DFT results

A sheet of In2TeSe (P-3m1) (1 layer) was studied in rev-vdW-DF2, where its cleaving energy equals 0.25 J/m^2. Within r2SCAN0, Lu2HgTe4 (Fd-3m, No. 227) is found to have a total magnetic moment per atom of 0.00 μB per atom. Na2Cd2TeO6 (C2/m, No. 12) was studied in DFT (r2SCAN), where its stiffness matrix element C11 equals 183 GPa, its stiffness matrix element C12 equals 85.6 GPa, its stiffness matrix element C13 equals 27.4 GPa, its stiffness matrix element C22 equals 195 GPa, its stiffness matrix element C23 equals 13.7 GPa and its stiffness matrix element C33 equals 81.1 GPa. Within r2SCAN with spin–orbit coupling, CuMnCr4S8 (F-43m, No. 216) is found to have a μ₀M_spin of 0.75 T. Within hybrid DFT (HSE06), YCoW2O8 (P2, No. 3) is found to have a calculated energy band gap of 1.39 eV. Within r2SCAN+rVV10, HgCd2S3 (Cmc21) is found to have a stiffness matrix element C11 of 83.1 GPa, a stiffness matrix element C12 of 54.9 GPa, a stiffness matrix element C13 of 47.6 GPa, a stiffness matrix element C22 of 83.3 GPa, a stiffness matrix element C23 of 47.9 GPa and a stiffness matrix element C33 of 94.4 GPa. Within DFT-PBEsol, Li2ZrSe3 (C2/m, No. 12) is found to have an atomic volume of 19.9 Å^3/atom. Within DFT (r2SCAN), IrCu2Zn2 (C2/c) is found to have an interband ε_2 at 0.5 eV of 70, an interband ε_2 at 0.75 eV of 45, an interband ε_2 at 1 eV of 36, an interband ε_2 at 1.25 eV of 34, an interband ε_2 at 1.5 eV of 27 and an interband ε_2 at 2 eV of 17. CsIrS2 (P6_3/mmc, No. 194) was studied in TASK, where its calculated largest gap near E_F equals 1.858 eV and its calculated E_LUMO − E_HOMO equals 1.858 eV. Tl2TcBr2Cl4 (I4/mmm, No. 139) was studied in r2SCAN+rVV10, where its E_form equals -1.09 eV atom⁻¹. LaY3S6 (P2_1/m, No. 11) was studied in r2SCAN+rVV10, without spin-orbit coupling, at 300 K, where its electron DOS mass equals 0.81 m_e and its hole density-of-states effective mass equals 0.85 m_e. Within revTPSS, Pd2B (I4/mcm, No. 140) (constrained to the Co2B lattice) is found to have a DOS within ~0.4 eV of E_F of 0.317 states/eV per atom. C12H12Br2N2Zn (P-1, No. 2) was studied in r2SCAN+rVV10 shifted to the HSE06 gap, where its direct absorption onset at α = 1 μm⁻¹ equals 4.68 eV, its calculated blueshift of the absorption onset from the bandgap equals 0.06 eV, its direct absorption onset at α = 10 μm⁻¹ equals 5.30 eV, its direct optical absorption coefficient α at λ = 589 nm equals 0.00 per μm and its η_max of an ideal 0.5 μm thick solar cell (direct transitions only) equals 0.0 %. Within DFT (r2SCAN), Nb2Ni2Pt (P4/mbm, No. 127) is found to have a NN Ni–Ni separation of 2.37 Å, a shortest Nb–Ni distance of 2.48 Å and a shortest Ni–Pt distance of 2.61 Å. Within DFT (r2SCAN), CaAg2PbSSe3 (P1, No. 1) is found to have a DOS within ~0.2 eV of E_F of 0.451 states/eV per atom. Within DFT (r2SCAN), ordered Sr0.5Ca0.5Pd2Sn (P-6m2, No. 187) is found to have a per-atom electron population of the occupied Pd(4d) states of 9.5, a centroid of the occupied Pd 4d PDOS (E_F = 0) of -3.00 eV, a per-atom electron population of the occupied Sn(5s) states of 1.5, a centroid of the occupied Sn 5s PDOS (E_F = 0) of -7.75 eV, a per-atom electron population of the occupied Sn(5p) states of 3.1 and a centroid of the occupied Sn 5p PDOS (E_F = 0) of -2.84 eV.